Calculated properties

With r2SCAN meta-GGA, we obtain for V5CrGa2 (I4/mmm, no. 139) a colour CIELAB (L*) of 81, a colour CIELAB (a*) of 0.00, a colour CIELAB (b*) of 0.00 and a colour CIELAB (C*) of 0.00.
Calculations on Hf4RuRh3 (I4/mmm, no. 139) with r2SCAN meta-GGA yield a colour CIELAB (L*) of 70, a colour CIELAB (a*) of 7, a colour CIELAB (b*) of 3 and a colour CIELAB (C*) of 8.
With r2SCAN meta-GGA, we obtain for Sc4GaC2S (P-6m2) a colour CIELAB (L*) of 70, a colour CIELAB (a*) of -2, a colour CIELAB (b*) of 8 and a colour CIELAB (C*) of 8.
Calculations on HfZrFeRu (F-43m, no. 216) with r2SCAN meta-GGA yield a colour CIELAB (L*) of 77, a colour CIELAB (a*) of -2, a colour CIELAB (b*) of 0.00 and a colour CIELAB (C*) of 2.